First-principles data

CoNiSi4 (cobalt nickel silicide) (C2/m); DFT-PBEsol; volume of the unit cell (Z = 4): 303.2 Å³